crystal, symmetry, method, remark, result
hexagonal CSi, "P63/mmc, No. 194", MACE-MPA-0 (machine-learned potential), -, unit cell volume (Z = 2) 36.25 Å³
hexagonal AlGaIr2Zr2, "P-6m2, No. 187", DFT (PBEsol), doubtful: it relaxed to a cell whose proportions differ from the given one's by over 8%, unit cell volume (6 atoms) 98.46 Å³
MgS, P42/mnm, r2SCANh, -, unit cell volume (Z = 4) 188.7 Å³
YRh2, Fd-3m, B3LYP, -, unit cell volume (24 atoms) 434.6 Å³
monoclinic Ag2O4SiZn, "Pc, No. 7", r2SCAN meta-GGA, -, unit cell volume (16 atoms) 207.5 Å³
tetragonal BrHg, "I4/mmm, No. 139", PBEsol+D3(BJ), doubtful: it relaxed to a cell whose proportions differ from the given one's by over 8%, unit cell volume 199.9 Å³; number of atoms in the cell 8
monoclinic As4MoNb, "P2/m, No. 10", DFT (PBEsol), -, unit cell volume 205.5 Å³; number of formula units Z 2
triclinic C12H4F4Cl2Se2, "P-1, No. 2", HSE06+D3, -, unit cell volume 336.6 Å³; number of formula units Z 1